Within r²SCAN+rVV10, Y6NiBi2 (P-62m, No. 189) is found to have an absolute value of the spin moment μ_S at the Ni site (SOC included) of 0.24 Bohr magnetons and a net spin magnetic moment including spin–orbit interaction of 4.53 μB per formula unit. Within r²SCAN+rVV10, K2NpBr4Cl2 (C2/m, No. 12) is found to have an absolute value of the spin moment μ_S at the Np site (SOC included) of 2.73 Bohr magnetons.